Calculated properties

Be₅Se₂Te₃ [I4̄m2]; r2SCAN; calculated smallest direct gap including spin–orbit coupling (SOC) 2.10 eV
a-Si₀.₇₇Al₀.₁₃La₀.₁O₁.₈₈₅; r2SCAN+rVV10 (remark: a learned potential made the glass; the cells have voids); specific heat capacity in the harmonic approximation at 500 K 0.830 kJ/(kg K); specific heat capacity in the harmonic approximation at 600 K 0.882 kJ/(kg K)
niobium(III) bromide (NbBr₃) [P1̄]; r2SCAN+rVV10; hole effective mass at 2° from [11̄0] 0.72 mₑ; hole effective mass at 5° from [110] 3.1 mₑ; hole effective mass at 4° from the normal to the ab plane 18 mₑ
wurtzite GaP [P63mc], P on Ga's site; DD-RSH-CAM; (+2/+1) double donor level above the valence band 1.01 eV; (+2/+1) double donor level below the conduction band 1.28 eV; (+1/0) donor level above the valence band 1.13 eV; (+1/0) donor level below the conduction band 1.17 eV; (0/-1) acceptor level above the valence band 1.98 eV; (0/-1) acceptor level below the conduction band 0.31 eV
AlBBa₂Pd₆ [R3̄m]; r2SCAN; absolute value of the nuclear quadrupole coupling constant of palladium 127 MHz; maximum palladium nuclear quadrupole resonance (NQR) frequency 37.8 MHz; electric field gradient Vzz at Al -4.86 ×10²¹ V/m²; η of the EFG at Al 0.00; absolute value of the nuclear quadrupole coupling constant of aluminum 17.2 MHz; maximum aluminum nuclear quadrupole resonance (NQR) frequency 5.17 MHz
(102) CoGa₅Sm surface [P4/mmm], spin polarisation off; r2SCAN; work function Φ 4.13 eV
Ru₅Sc₆ [Immm]; r2SCAN; bulk modulus B 122 GPa
Mg2CdV2O8 [P21/c], temperature: 300; r2SCAN; c-axis lattice thermal conductivity at 300 K from the Boltzmann transport equation with r2SCAN 1.54 W/(m·K)
As₂CuO₆ [C2/m]; r2SCAN; formation energy relative to the convex hull 0.0 meV atom⁻¹; cohesive energy 4.12 eV atom⁻¹; density ρ 5.75 g/cm3
C₅H₇N₃ [P2₁2₁2₁]; HSE06; calculated direct gap Eg^dir 4.38 eV; bandgap calculated with spin–orbit coupling (SOC) 4.29 eV
Ga₂Mg₈Pt [C2/m]; r2SCAN; unscreened plasma frequency 4.90 eV; rms electron group velocity at EF 8.01 ×10⁵ m/s; ρλ 17.4 ×10⁻¹⁶ Ω m²; minimum unscreened plasma frequency 4.39 eV; largest intraband plasma frequency 5.33 eV; ρλ along the most favorable axis 15.1 ×10⁻¹⁶ Ω m²
PdO2F5 [P1], at 0.5 GPa; r2SCAN+D3(BJ); density of states within about 0.2 eV of the Fermi energy 0.677 states/eV per atom
Bi₂Ca₂Cd [Pm], spin polarisation off; r2SCAN+rVV10; E_form -0.80 eV atom⁻¹
chalcopyrite ZnGeP2 [I-42d]; HSE06; high-frequency dielectric constant 9.67; refr. index 3.11; birefringence 0.036; normal-incidence reflectance below the band gap 0.263; electronic polarizability volume 14.1 Å³ per formula unit [measured: electronic permittivity 10.07 (chalcopyrite), refractive index 3.1 (chalcopyrite, mid-infrared), size of the birefringence 0.04 (at 10600 nm)]
As₃La₄PPd₂Pt₂ [C2]; PBEsol; ΔE vs. Imm2 order -7.058 meV atom⁻¹
Cd₄S₃Se [R3m]; HSE06 + spin-orbit coupling; relaxation-time-normalized electrical conductivity of the undoped crystal parallel to the a axis at 900 K 0.00021 ×10¹⁸ per Ω m s; ratio of c-axis electrical conductivity to relaxation time at 900 K without doping 0.00016 ×10¹⁸ per Ω m s
Ag₂Cl₆NaNi [P1]; r2SCAN+U; ⟨q_Bader⟩(Na) 0.89 e; ⟨q_Bader⟩(Ag) 0.75 e; ⟨q_Bader⟩(Ni) 1.20 e; ⟨q_Bader⟩(Cl) -0.60 e
Ni₉Sb₂Sc [P4/mmm]; r2SCAN; bulk modulus B 180 GPa
(101̄1) H₁₃LiMg₄Ru₂ surface [P6₃/mmc], outermost layer MgH, subsurface MgH₃, from the bulk band edges; HSE06; surface electron affinity χ 1.83 eV
MoNb₂P₄Ta [Pmm2]; OFR2; density of states within about 0.2 eV of the Fermi energy 0.331 states/eV per atom
GdPt₂Si₂ [P4/nmm]; r2SCAN; per cent change in a-axis length for a unit-cell volume change of 1 per cent 0.39; percent change in lattice parameter c per 1% change in volume 0.22
V3SBr4Cl3 [Cm]; r2SCAN+U+rVV10; magnetic moment per atom 0.00 μB/atom
FeO₁₂P₃Sr₂ [C2/c]; r2SCAN+U; valence-band separation Ev1 − Ev2 within the VBM spin channel 0.00 eV
Ba₃Ge₃Pb₂SbSr₃ [C2], -1% isotropic strain within the (010) plane; HSE06; calculated VBM–CBM gap 0.00 eV
Ge₂In₃NiY₃ [P6̄2m]; r2SCAN; electric field gradient Vzz at In -11.1 ×10²¹ V/m²; η of the EFG at In 0.13; absolute value of the nuclear quadrupole coupling constant of indium 208 MHz; maximum indium nuclear quadrupole resonance (NQR) frequency 34.5 MHz; electric field gradient Vzz at Ge -10.9 ×10²¹ V/m²; η of the EFG at Ge 0.01
4H-carborundum [P6₃mc], phosphorus–vacancy complex (P_C–v_Si); HSE06 (remark: P_C–v_Si can rearrange into a lower defect; v_Si(-4) may not be converged; v_Si can rearrange into a lower defect); E_bind (positive if bound) for Fermi level at the conduction band minimum 3.94 eV
amorphous B50Si29Zn14P7 oxide; r2SCAN+rVV10 (remark: a learned potential made the glass); compressional wave velocity 4.57 km/s; transverse speed of sound 2.74 km/s
amorphous In74Si18Sn8 oxide; r2SCAN+rVV10 (remark: a learned potential made the glass); specific heat capacity in the harmonic approximation at 500 K 0.462 kJ/(kg K); specific heat capacity in the harmonic approximation at 600 K 0.478 kJ/(kg K)
Li₃NdSe₆Tb₂ [C2/m]; r2SCAN; E_form -1.95 eV atom⁻¹
As₂NaNiRb [Cmcm]; r2SCAN shifted to the HSE06 gap; calculated absorption edge offset above Eg 0.60 eV; optical absorption edge at 10 μm⁻¹ (direct transitions only) 2.17 eV; α_dir(589 nm) 4.7 per μm; ideal solar cell efficiency η (thickness L = 0.5 μm, direct absorption) 16.9 %
hexagonal Si₃N₄(101̄0) grown on BaSrTi₂O₆(100) [perovskite (110)]; r2SCAN+rVV10; work of separation 1.68 J/m²; shortest film–substrate distance 1.63 angstrom; interfacial dipole energy 1.10 eV
H as an interstitial at the interface of TiGe2(010) on Ge(001), 1.24×10¹⁴ per cm²; r2SCAN (remark: another sort of site lies lower; the Fermi level reaches a band edge; an idealized interface; this method failed its lab check); electron barrier height 0.33 eV; barrier height for hole injection from the contact 0.02 eV